Simulation summary

InAl3P2Sb2 in Amm2, orthorhombic was studied in LDA, where its unit cell volume equals 401.3 Å³, its number of formula units Z equals 2 and its volume per atom equals 25.08 Å³. Within r2SCAN, C14 Laves phase KAu2 in P63/mmc is found to have a unit cell volume (Z = 4) of 273.6 Å³. niningerite (MgS) was studied in LDA, where its unit cell volume equals 137.0 Å³, its number of atoms in the cell equals 8 and its volume per atom equals 17.12 Å³. zincblende NbN was studied in RPBE, where its unit cell volume equals 110.0 Å³, its number of atoms in the cell equals 8 and its volume per atom equals 13.75 Å³. Sr4Al7Si16 in P-43n, cubic was studied in r2SCAN, where its unit cell volume (54 atoms) equals 1176 Å³ and its volume per atom equals 21.77 Å³. Within HSE06, BaCaSc2O5 in P4/mmm, tetragonal is found to have a unit cell volume (9 atoms) of 126.5 Å³. Within MACE-MPA-0 (machine-learned potential), Al3GaS6 in R3 is found to have a unit cell volume (hexagonal axes, 30 atoms) of 537.1 Å³ and a volume per atom of 17.90 Å³. RbCoSnF7 in Cmcm was studied in PBE+U, where its unit cell volume equals 594.4 Å³ and its number of atoms in the cell equals 40.